Simulation summary

| Compound | Space group | Functional | Remark | Result |
|---|---|---|---|---|
| zinc blende GaN | - | DFT-r2SCAN | - | unit cell volume 91.00 Å³; number of atoms in the cell 8 |
| Sn₃Pt₂NiMg₃ | P3m1 | DFT-r2SCAN | - | unit cell volume 180.8 Å³; number of atoms in the cell 9 |
| Hg₁₀GdLiSe₄S₈ | P1 | r2SCAN+rVV10 | - | unit cell volume 616.3 Å³; number of atoms in the cell 24 |
| Al₇Gd₄Ca₂Si₃O₂₃N | C2 | DFT-r2SCAN | - | unit cell volume 1741 Å³; number of atoms in the cell 160; volume per atom 10.88 Å³ |
| ZnPt₂Ge₂ | P3̄m1 | DFT-r2SCAN | - | unit cell volume (5 atoms) 83.94 Å³ |
| Ga₃In₂As₄Sb | I4̄m2 | PET-MAD-S 1.6+D3(BJ) (machine-learned potential) | - | unit cell volume 514.5 Å³; number of formula units Z 2 |
| HgAgAsSe₃ | Cc | r2SCAN+rVV10 | - | unit cell volume (24 atoms) 589.2 Å³ |
| VNbLi₈K₂O₁₀ | P1 | PET-OMat-S (machine-learned potential) | - | unit cell volume (Z = 1) 243.5 Å³; volume per atom 11.07 Å³ |
| MgSiO₃ | C2/m | revPBE+D3(BJ) | - | unit cell volume 202.1 Å³; number of formula units Z 4; volume per atom 10.11 Å³ |
| CaTl₂Se₂ | R3̄m | r2SCAN+rVV10 | - | unit cell volume (hexagonal axes, Z = 3) 444.8 Å³; volume per atom 29.65 Å³ |
| Bi₃MnCa₆N₂ | I4/mmm | r2SCAN+rVV10 | - | unit cell volume (24 atoms) 577.2 Å³; volume per atom 24.05 Å³ |
| CTiO₄ | F4̄3m | AM05 | - | unit cell volume 392.9 Å³; number of formula units Z 4 |
| MgBaTeSe | Pm | DFT-PBEsol | - | unit cell volume 238.8 Å³; number of formula units Z 2; volume per atom 29.85 Å³ |
| MoTaC₂ | P3̄m1 | DFT-PBE | - | unit cell volume (Z = 1) 44.58 Å³ |
| VNbSc₂Si₂ | P4̄m2 | DFT-HSE06 | doubtful | unit cell volume (Z = 1) 105.8 Å³ |
| chalcopyrite AgGaS2 | I-42d | DFT-PBEsol | - | unit cell volume 334.8 Å³; number of atoms in the cell 16 |
| NiCo₄ | I4/m | DFT-r2SCAN | - | unit cell volume 107.0 Å³; number of atoms in the cell 10 |
| Hg₄BeSe₅ | I4̄ | vdW-DF2 | - | unit cell volume (20 atoms) 601.5 Å³; volume per atom 30.08 Å³ |
| YZrZn4 | F-43m | PET-MAD-S 1.6 (machine-learned potential) | - | unit cell volume (Z = 4) 417.6 Å³ |
| PbBi2S4 | R-3m | BEEF-vdW | - | unit cell volume (hexagonal axes, 21 atoms) 596.1 Å³; volume per atom 28.38 Å³ |
| SnMo₃Nb₃Ge | R3 | r2SCAN+rVV10 | - | unit cell volume (hexagonal axes) 398.3 Å³; number of formula units Z 3 |
| HfSiO4 | Ima2 | DFT-PBE | - | unit cell volume 614.5 Å³; number of formula units Z 4; volume per atom 25.61 Å³ |
| ZnRuSc₄ | P4/mmm | SevenNet-0 (machine-learned potential) | doubtful: it relaxed to a cell whose proportions differ from the given one's by over 8% | unit cell volume (Z = 1) 119.2 Å³ |
| CdSnGe2O6 | R3 | vdW-DF3-opt2 | doubtful: it relaxed to a cell whose proportions differ from the given one's by over 8% | unit cell volume (hexagonal axes) 386.5 Å³; number of atoms in the cell 30; volume per atom 12.88 Å³ |
| wolframite TaInO₄ | P2/c | HSEsol | - | unit cell volume (Z = 2) 141.6 Å³ |
| W3Ru | Pm-3m | DFT-PBEsol | - | unit cell volume (Z = 1) 60.93 Å³; volume per atom 15.23 Å³ |
| Cu₃CaSi | I4mm | mBEEF | - | unit cell volume (10 atoms) 163.9 Å³ |
| rock salt AgBr | - | r2SCAN+rVV10 | - | unit cell volume 188.6 Å³; number of atoms in the cell 8 |
| antifluorite Na2S | Fm-3m | DFT-r2SCAN | - | unit cell volume 276.9 Å³; number of atoms in the cell 12; volume per atom 23.07 Å³ |
| Cu3Au-type Mn₃Sb | - | DFT-PBEsol | - | unit cell volume 53.02 Å³; number of formula units Z 1 |
| Ti2Si3 | Fdd2 | PET-OMAD-S (machine-learned potential) | - | unit cell volume (40 atoms) 552.5 Å³ |
| CrNaSi₃O₈ | Pc | PBE+U | - | unit cell volume (26 atoms) 356.5 Å³ |